an optimally tuned hybrid (PBE-based) run on Li2BeSiO4 [Pc] finished: computed excess of the least direct gap over the band gap, by the optimally tuned hybrid = 0.29 eV, tuned share of exact exchange at short range = 37.2 %, spread of the Wannier function that it's tuned on = 0.90 Å²
an optimally tuned hybrid (PBE-based) run on KNd2AgS4 [Cmcm, No. 63] (remark: 4f levels left out) finished: computed excess of the least direct gap over the band gap, by the optimally tuned hybrid = 0.14 eV, tuned share of exact exchange at short range = 32.6 %, spread of the Wannier function that it's tuned on = 2.31 Å²
an optimally tuned hybrid (PBE-based, with a spin-orbit correction) run on Sb2Si3S6 [P-1, No. 2] finished: computed excess of the least direct gap over the band gap, by the optimally tuned hybrid = 0.15 eV
an optimally tuned hybrid (PBE-based, with a spin-orbit correction) run on Pd2I3Br [C2221, No. 20] finished: computed excess of the least direct gap over the band gap, by the optimally tuned hybrid = 0.04 eV
an optimally tuned hybrid (PBE-based, with a spin-orbit correction) run on CuAl2PN4 [I-42m] finished: computed excess of the least direct gap over the band gap, by the optimally tuned hybrid = 1.08 eV
an optimally tuned hybrid (PBE-based, with a spin-orbit correction) run on PbTi3O7 [P21/m, No. 11] finished: computed excess of the least direct gap over the band gap, by the optimally tuned hybrid = 0.36 eV
an optimally tuned hybrid (PBE-based, with a spin-orbit correction) run on epsilon-MoO3 finished: computed excess of the least direct gap over the band gap, by the optimally tuned hybrid = 0.91 eV
an optimally tuned hybrid (PBE-based) run on NaSi2N3 [Cmc21] finished: computed excess of the least direct gap over the band gap, by the optimally tuned hybrid = 0.08 eV, tuned share of exact exchange at short range = 29.4 %, spread of the Wannier function that it's tuned on = 1.33 Å²